First-principles data

LaIr2SnAs (space group P4/nmm); DFT (r2SCAN); formation energy per atom: -0.8 eV atom⁻¹
weberite-type La<sub>3</sub>TaO<sub>7</sub> (001) (space group Cmcm, orthorhombic), terminated by 2 O over LaTa, from the bulk band edges; hybrid DFT (HSE06); surface electron affinity χ: 1.7 eV
K2ScSi4O10F (space group I4/m); DFT (r2SCAN); energy above the convex hull: 0.0 meV/atom; cohesive energy: 6.10 eV atom⁻¹; volumetric mass density: 2.68 g cm⁻³
ferroelectric orthorhombic hafnia, Ta substituting for Hf; hybrid DFT (HSE06) (remark: further charges may be stable); full width at half maximum of the emission band at 300 K for hole capture at charge 0: 0.67 eV
orthorhombic Mn<sub>2</sub>Rh<sub>3</sub>In (space group Cmmm, orthorhombic); DFT (r2SCAN); 44 component of the elastic stiffness tensor in Voigt notation: 109 GPa; 55 component of the elastic stiffness tensor in Voigt notation: 114 GPa; 66 component of the elastic stiffness tensor in Voigt notation: 59.8 GPa
rhombohedral Hf<sub>3</sub>NbAl<sub>8</sub> (space group R3m, rhombohedral); DFT (r2SCAN) (remark: metallic, and in good metals electrons carry most of the heat); K/μ: 1.30; longitudinal sound velocity: 6.21 km/s; shear-wave speed c<sub>s</sub>: 3.83 km/s; mean sound velocity v<sub>m</sub>: 4.22 km/s; Debye temp.: 491 K; amorphous limit of the lattice thermal conductivity: 1.2 W/m·K
arsenopyrite (iron sulfarsenide), Fe vacancy, at the allowed chemical potentials that minimize its formation energy; r2SCAN with HSE06 band edges (remark: further charges may be stable); charge-state +2 formation energy (E<sub>F</sub> at the VB maximum): 2.16 eV; charge-state +1 formation energy (E<sub>F</sub> at the VB maximum): 1.98 eV; charge-state 0 formation energy (E<sub>F</sub> at the VB maximum): 2.71 eV; charge-state -1 formation energy (E<sub>F</sub> at the VB maximum): 3.60 eV; charge-state -2 formation energy (E<sub>F</sub> at the VB maximum): 4.95 eV; charge-state -3 formation energy (E<sub>F</sub> at the VB maximum): 6.45 eV
tetragonal Zr<sub>2</sub>RhIr<sub>3</sub>Si<sub>4</sub> (space group P-4m2, tetragonal); DFT (r2SCAN); N(E<sub>F</sub>) including spin-orbit coupling: 0.50 per eV per atom; atomisation energy per atom including spin-orbit effects: 6.42 eV atom⁻¹
Mg2SnGeO6 (space group C2/m); DFT (r2SCAN); average volume per atom: 10 Å³ per atom
monoclinic Bi<sub>2</sub>Te<sub>2</sub>S (space group P2<sub>1</sub>/m, monoclinic); r2SCAN with spin–orbit coupling (remark: The undoped crystal's own electrons and holes change the coefficient by 10 μV/K or more up to 10¹⁹ per cm³ at 300 K, up to 10²⁰ at 600 K and up to 10²¹ at 900 K, and the second set's often at heavier doping and lower temperature too. Those values, of which some even have their sign reversed, hang on the gap, and on giving electrons and holes the same relaxation time. r2SCAN usually makes a gap too narrow. HSE06 gives these bands a gap of 0.18 eV); S (undoped, τ ∝ 1/DOS, 300 K): -197 μV K⁻¹; S (undoped, τ ∝ 1/DOS, 600 K): -125 μV K⁻¹; S (undoped, τ ∝ 1/DOS, 900 K): -116 μV K⁻¹
Tl2O2BrCl (space group Pmm2); r2SCAN with spin–orbit coupling; magnitude of the valence-band spin splitting: 0.00 meV; VB spin-splitting coefficient α: 0.07 eV Å; spin-splitting energy ΔE (CB): 5 meV; spin-splitting coefficient α for conduction electrons: 0.30 eV Å
monoclinic ZnGeAsP (space group Cc, monoclinic), H in an interstitial position, at the allowed chemical potentials that minimize its formation energy; r2SCAN with HSE06 band edges; charge-state +1 formation energy (E<sub>F</sub> at the VB maximum): 1.07 eV; charge-state 0 formation energy (E<sub>F</sub> at the VB maximum): 2.56 eV; charge-state -1 formation energy (E<sub>F</sub> at the VB maximum): 2.97 eV
rhombohedral tristrontium dibismuthide (space group R-3, rhombohedral); r2SCAN with spin–orbit coupling (remark: The undoped crystal's own electrons and holes change the coefficient by 10 μV/K or more up to 10¹⁸ per cm³ at 300 K, up to 10¹⁹ at 600 K and up to 10¹⁹ at 900 K, and the second set's often at heavier doping and lower temperature too. Those values hang on the gap, and on giving electrons and holes the same relaxation time. r2SCAN usually makes a gap too narrow. HSE06 gives these bands a gap of 0.25 eV); intrinsic electrical conductivity divided by the relaxation time at 300 K: 0.053 ×10¹⁸ per Ω m s; intrinsic electrical conductivity divided by the relaxation time at 600 K: 0.63 ×10¹⁸ per Ω m s; intrinsic electrical conductivity divided by the relaxation time at 900 K: 1.8 ×10¹⁸ per Ω m s
tetragonal BaScNi<sub>2</sub>Si<sub>2</sub> (space group P4mm, tetragonal); DFT (r2SCAN) (remark: without LO-TO splitting); maximum zone-center phonon frequency (no LO-TO splitting): 338 cm^-1
orthorhombic cobalt digermanide (space group Cmce, orthorhombic); DFT (PBEsol); net spin moment: 0.0 Bohr magnetons per atom
Pb<sub>3</sub>Tc in contact with a-HfO<sub>2</sub>; r2SCAN with HSE06 band edges (remark: a learned potential made the glass; doubtful); Schottky barrier Φ<sub>p</sub>: 3.776 eV